SOGGA run on Sc-Mn-Pd compound ScMnPd6 (No. 123), copper substitutional on manganese, 1 of 4 replaced finished: density of states N(E) averaged over approximately E_F ± 0.4 eV = 0.880 states/eV per atom, spin polarization P close to the Fermi level = 1.74 %, total spin magnetic moment of the cell = 12.72 μB, largest atomic spin magnetic moment = 3.897 μB
PET-OMAD-S (machine-learned potential) run on GaAl2As3 (gallium aluminum arsenide) (No. 21) finished: lowest q = 0 optical phonon frequency ν_opt (minus sign if imaginary) = 73.61 1/cm, direction-averaged lattice contribution to the thermal conductivity at 300 K = 29.18 W/(m K), mean κ_lat of the monoisotopic crystal at T = 300 K = 29.42 W/(m K)
r2SCAN meta-GGA run on BaPtO3 (P63mc) finished: shear elastic modulus = 27.7 GPa, Young's modulus (Y) = 73.6 GPa, Poisson's ratio = 0.33, theoretical density = 8.07 g/cm3, B = 68.5 GPa, universal anisotropic index = 4.4
HSE06 hybrid DFT run on Sc3Sb2Te (No. 164) finished: density of states N(E) averaged over approximately E_F ± 0.2 eV = 0.315 states/eV per atom